Calculated properties

According to PET-OMat-S+D3(BJ) (machine-learned potential), ZrRhP [F4̄3m] has an enthalpy of formation of -1.1 eV atom⁻¹.
According to r²SCAN, WPt₅Cu₂ [I4/mmm] has an enthalpy of formation of -0.2 eV atom⁻¹.
At the HSE06 level, AgBO2 [C2/m] (remark: doubtful: it includes the strain energy of another functional's geometry) shows an enthalpy of formation of -1.6 eV atom⁻¹.
According to r²SCAN, Bi₆Ti₃RuO₁₈ [P1] has an enthalpy of formation of -1.9 eV atom⁻¹.
At the BEEF-vdW level, Ba6SrCa2Zn3 [Cmm2] shows an enthalpy of formation of -0.1 eV atom⁻¹.
According to PBE, tolbachite (copper dichloride) has an enthalpy of formation of -0.6 eV atom⁻¹. Measurements on it find a formation enthalpy of -220.1 kJ/mol, or -0.7604 eV/atom (298 K).
At the r²SCAN level, Li4Sm3YSe8 [R-3m] shows an enthalpy of formation of -1.9 eV atom⁻¹.
According to BEEF-vdW, CdZn₆S₇ [R3m] (remark: doubtful: it includes the strain energy of another functional's geometry) has an enthalpy of formation of -0.8 eV atom⁻¹.
According to r²SCAN, Ba₃Bi₂PaO₉ [P3̄m1] has an enthalpy of formation of -2.6 eV atom⁻¹.
At the PBEsol level, B19 MoIr [Pmma] shows an enthalpy of formation of -0.3 eV atom⁻¹.
At the PET-OMat-S (machine-learned potential) level, MgScInGa [Pmmm] shows an enthalpy of formation of -0.4 eV atom⁻¹.
At the HSE06 level, AuScTe₂ [I4̄2d] shows an enthalpy of formation of -0.7 eV atom⁻¹.